First-principles data

- orthorhombic CoP (Pnma): PET-OMat-S (machine-learned potential) unit-cell volume (8 atoms) 91.76 Å³
- tetragonal Hf₂NiAu (P4mm): DFT-r2SCAN unit-cell volume 70.47 Å³, number of atoms in the cell 4, volume per atom 17.62 Å³
- rhombohedral KYS₂ (R-3m): DFT (LDA) unit-cell volume (hexagonal axes) 287.9 Å³, number of formula units Z 3, volume per atom 23.99 Å³
- MgMn2Zn (F-43m): DFT-r2SCAN unit-cell volume 246.1 Å³, number of formula units Z 4
- Tl2SrPbI6 (C2/m): DFT-r2SCAN unit-cell volume 861.4 Å³, number of formula units Z 2
- rhombohedral ordered Si₀.₅Ge₀.₅ (R3m): GFN1-xTB (tight binding) unit-cell volume (hexagonal axes) 694.0 Å³, number of atoms in the cell 30
- D03 Fe₃Si: DFT-PBEsol unit-cell volume (Z = 4) 169.0 Å³
- orthorhombic Sn₂SbVO₆ (Pmm2): PET-OMat-S (machine-learned potential) unit-cell volume (Z = 1) 152.8 Å³
- HfGe4O10 (C2/m): DFT-PBEsol unit-cell volume 319.2 Å³, number of formula units Z 2
- monoclinic YIn₄N₅ (P2₁): DFT-r2SCAN unit-cell volume (Z = 2) 321.2 Å³
- tetragonal AgZn₂GaS₄ (I-42m): PET-MAD-S 1.6 (machine-learned potential) unit-cell volume (16 atoms) 328.4 Å³
- CuSiO3 (P4/m): r²SCAN+U+rVV10 unit-cell volume (20 atoms) 281.2 Å³, volume per atom 14.06 Å³